compound & space group & system & method & remark & result \\
\hline
C & - & atomically thin sheet & hybrid DFT (HSE06) & doubtful & work function φ 4.26 eV \\
MnLaOTe & P2$_{1}$/m & - & r²SCAN+rVV10 & the magnetic order is undecided & largest local moment 3.72 μB; saturation magnetization 0.00 T; unsigned degree of spin polarisation at E$_{F}$ 0.0 %; energy by which FM order is favored over the best competing order -0.7 meV per magnetic atom \\